First-principles data

PET-OMat-S (machine-learned potential) predicts that orthorhombic Al2 Rh1 Zr1 (space group Cmcm) has a unit-cell volume of 273.0 Å³ and a number of formula units Z of 4.

SevenNet-l3i5+D3(BJ) (machine-learned potential) gives quartz-type germanium dioxide a unit-cell volume (Z = 3) of 123.9 Å³.

r2SCAN meta-GGA predicts that hexagonal Ir3 Ti5 (space group P63/mcm) has a unit-cell volume (16 atoms) of 253.1 Å³.

r2SCAN+rVV10 gives Rb8O5 (space group C2/m) a unit-cell volume of 726.2 Å³ and a number of formula units Z of 2.

EAM (force field) predicts that L10 NiCu (space group P4/mmm) has a unit-cell volume of 23.10 Å³ and a number of atoms in the cell of 2.

HSE06 hybrid DFT gives Ti5Cu2Ni (space group I4/mmm) a unit-cell volume of 234.5 Å³ and a number of formula units Z of 2.

PET-MAD-S 1.6 (machine-learned potential) predicts that trigonal Ra1 Se3 Sr2 (space group P-3m1) has a unit-cell volume (6 atoms) of 202.6 Å³.

r2SCAN meta-GGA gives monoclinic In3 Na3 O8 Pd1 (space group C2/m) a unit-cell volume (Z = 2) of 384.9 Å³.

r2SCAN+rVV10 gives trigonal Se3 Sn2 Te3 Ti1 (space group P3m1) a unit-cell volume (9 atoms) of 251.3 Å³.

r2SCAN meta-GGA predicts that cubic Cd1 F6 Th1 (space group Fm-3m) has a unit-cell volume (Z = 4) of 708.5 Å³.

DFT (PBEsol) predicts that orthorhombic Mg2 Pb8 S1 Se4 Te5 (space group Amm2) has a unit-cell volume of 1187 Å³ and a number of formula units Z of 2.

SCAN predicts that orthorhombic Ir3 O9 Sr2 (space group Cmcm) has a unit-cell volume (56 atoms) of 717.4 Å³.

DFT (PBEsol) gives chalcopyrite silver indium sulfide a unit-cell volume of 381.6 Å³ and a number of formula units Z of 4.

r2SCAN meta-GGA predicts that monoclinic S2 Se3 Sn6 (space group C2/m) has a unit-cell volume (22 atoms) of 583.9 Å³.

r2SCAN meta-GGA predicts that hexagonal Co1 Sn1 (space group P63/mmc) has a unit-cell volume of 66.81 Å³ and a number of formula units Z of 2.

r2SCAN meta-GGA predicts that Li2UCl6 (space group P-31m) has a unit-cell volume of 212.9 Å³, a number of atoms in the cell of 9 and a volume per atom of 23.66 Å³.